When cubic Hf3Co6Ga2 (Im-3m, #229) is calculated with r²SCAN, the net moment is 6.04 μB/formula unit.

When hexagonal Lu3Au2Al4 (P-62m, #189) is calculated with r²SCAN, the net moment is 0.00 μB/formula unit.

We ran PBE+U on hexagonal MgGd2Al3 (P63/mmc, #194) (remark: another spin order may be lower) and found that its net moment is 15.34 μB/formula unit.

When monoclinic BaSr3Cu2Si4O14 (Cm, #8) is calculated with r2SCAN0 (remark: another spin order may be lower), the net moment is 2.00 μB/formula unit.

When cubic Ca3CdS4 (P-43m, #215) is calculated with r²SCAN, the net moment is 0.00 μB/formula unit.

When tetragonal Ca2TiPt7P3 (I-4m2, #119) is calculated with r²SCAN, the net moment is 0.00 μB/formula unit.

We ran r2SCAN+rVV10 on BaInGaO4 (Pnma) and found that its net moment is 0.00 μB/formula unit.

We ran PBEsol+SOC on Ti3Cd2 (R-3m) (remark: another spin order may be lower) and found that its net moment is 2.11 μB/formula unit.

We ran r2SCAN+U on Rb2NaMnF6 (I4/mmm) and found that its net moment is 4.0 μB/formula unit.

We ran r²SCAN on cubic LuYF6 (Fm-3m, #225) and found that its net moment is 0.00 μB/formula unit.

We ran LAK on tetragonal CoPtCu (I4mm, #107) (remark: another spin order may be lower) and found that its net moment is 2.31 μB/formula unit.

We ran PBEsol on monoclinic Mn2Pt2Ni7 (C2/m, #12) (remark: another spin order may be lower) and found that its net moment is 10.97 μB/formula unit.

We ran HSE06+D3 on rhombohedral Sb2TeSe2 (R3m, #160) and found that its net moment is 0.00 μB/formula unit.

When trigonal C42Bi2O3 (P3, #143) is calculated with r2SCAN+rVV10, the net moment is 0.00 μB/formula unit.

When orthorhombic CsPt3Pb (Pmmn, #59) is calculated with r²SCAN, the net moment is 0.00 μB/formula unit.

We ran r2SCANh on tetragonal MgZrN2 (I41/amd, #141) and found that its net moment is 0.00 μB/formula unit.

When In2Te2Se (R3m) is calculated with r2SCAN+rVV10, the net moment is 0.00 μB/formula unit.

We ran r²SCAN on NdPtAl3 (I4mm) (remark: 4f moments left out) and found that its net moment is 0.00 μB/formula unit.

When monoclinic MgGe(PO4)2 (C2/m, #12) is calculated with r²SCAN, the net moment is 0.00 μB/formula unit.

We ran r²SCAN on tetragonal LaTi2PtAl5 (I4mm, #107) and found that its net moment is 0.50 μB/formula unit.

When orthorhombic Y2CrO5 (Pnma, #62) is calculated with r2SCAN+U, the net moment is 0.00 μB/formula unit.

We ran vdW-DF3-opt2 on BiInS (C2/m) and found that its net moment is 0.00 μB/formula unit.

When Mn3Fe4CdO12 (C2/m) is calculated with r²SCAN (remark: another spin order may be lower), the net moment is 3.64 μB/formula unit.

When trigonal Fe2PtNi (P3m1, #156) is calculated with PBE (remark: another spin order may be lower), the net moment is 6.42 μB/formula unit.

When monoclinic EuZn2Sn2 (P21/m, #11) is calculated with r²SCAN, the net moment is 0.00 μB/formula unit.

When MoI3 (P63/mcm) is calculated with r2SCAN+U+rVV10, the net moment is 0.00 μB/formula unit.

When hexagonal Co4BP (P-6, #174) is calculated with r²SCAN, the net moment is 4.12 μB/formula unit.

When trigonal MoIrAl3 (P-3m1, #164) is calculated with r²SCAN, the net moment is 0.00 μB/formula unit.

When orthorhombic Bi2TiWO8 (P2221, #17) is calculated with r²SCAN, the net moment is 0.00 μB/formula unit.

We ran HSEsol on BaZn2O3 (Cmc21) and found that its net moment is 0.00 μB/formula unit.

We ran r²SCAN on monoclinic La3Cu2In3 (C2/m, #12) and found that its net moment is 0.00 μB/formula unit.

We ran PBEsol on hexagonal Th2CuAu3 (P6/mmm, #191) and found that its net moment is 0.00 μB/formula unit.